{"compound": "zinc(II) selenide", "method": "PBE+D3", "cell volume V [Å³]": 181.5, "number of formula units Z": 4, "volume per atom [Å³]": 22.68}
{"compound": "orthorhombic La2Zn3Ge", "space_group": "Pmm2, #25", "method": "r2SCAN", "conventional cell volume [Å³]": 140.6, "number of atoms in the cell": 6}
{"compound": "Cd2Sn2ZnSe5", "space_group": "R3m", "method": "Hartree-Fock", "remark": "doubtful: it relaxed to a cell whose proportions differ from the given one's by over 8%", "cell volume V (hexagonal axes) [Å³]": 1068, "number of formula units Z": 3}
{"compound": "CrMnFeAl3Si3", "space_group": "C2/m", "method": "r2SCAN", "unit cell volume (36 atoms) [Å³]": 433.4, "volume per atom [Å³]": 12.04}
{"compound": "tetragonal Zn5In2Te8", "space_group": "I-4m2, #119", "method": "PET-OMAD-S+D3(BJ) (machine-learned potential)", "unit cell volume (30 atoms) [Å³]": 867.0, "volume per atom [Å³]": 28.90}
{"compound": "cubic Zn2Ni3O8", "space_group": "P4332, #212", "method": "r²SCAN+U", "unit cell volume [Å³]": 519.0, "number of formula units Z": 4}
{"compound": "monoclinic Nb4Cu", "space_group": "C2/m, #12", "method": "MACE-MPA-0 (machine-learned potential)", "volume of the unit cell [Å³]": 171.9, "number of atoms in the cell": 10, "volume per atom [Å³]": 17.19}
{"compound": "monoclinic CePr3Pm2N6", "space_group": "C2/m, #12", "method": "r2SCAN", "volume of the conventional unit cell [Å³]": 406.8, "number of formula units Z": 2}
{"compound": "trigonal In2B4NSb5", "space_group": "P3m1, #156", "method": "LDA", "unit cell volume (Z = 1) [Å³]": 233.2}
{"compound": "orthorhombic NbTa2Ru3", "space_group": "Cmmm, #65", "method": "PBEsol", "unit-cell volume (Z = 2) [Å³]": 187.3}
{"compound": "orthorhombic BaBiN", "space_group": "Pmmn, #59", "method": "r²SCAN+rVV10", "cell volume (Z = 2) [Å³]": 154.7}
{"compound": "monoclinic GeIr2O5", "space_group": "P21/c, #14", "method": "r2SCAN", "unit cell volume (64 atoms) [Å³]": 670.1, "volume per atom [Å³]": 10.47}
{"compound": "orthorhombic strontium hydroxyfluoride", "space_group": "Pnma, #62", "method": "r²SCAN+rVV10", "cell volume V [Å³]": 185.1, "number of formula units Z": 4}
{"compound": "Ca4Au3Zn", "space_group": "Pmm2", "method": "MACE-MPA-0 (machine-learned potential)", "conventional cell volume [Å³]": 207.7, "number of formula units Z": 1}
{"compound": "orthorhombic ordered Sc0.6In0.2Ga0.2N", "space_group": "Imm2, #44", "method": "HSE06", "unit cell volume (20 atoms) [Å³]": 223.9}
{"compound": "tetragonal NbPt5Zn2", "space_group": "I4/mmm, #139", "method": "MACE-MPA-0 (machine-learned potential)", "volume of the conventional unit cell (Z = 2) [Å³]": 244.7}